Calculated properties

| formula | symmetry | system | theory | result |
|---|---|---|---|---|
| Al2 Cu1 Ni1 Ru2 | P4mm, no. 99 | +0.5% uniaxial strain parallel to [100] | DFT-PBEsol | calculated E_g 0.00 eV |
| Ba1 O2 Se2 Sr1 Zn2 | P3m1, no. 156 | - | DFT (r2SCAN) | n_o 2.287; refractive index n_c (E ∥ c) 2.045 |